rock-salt indium nitride by GFN1-xTB (tight binding) -> unit cell volume 114.6 Å³, number of atoms in the cell 8
zinc indate (ZnIn2O4) (R3m) by LDA+U -> unit cell volume (hexagonal axes) 262.0 Å³, number of formula units Z 3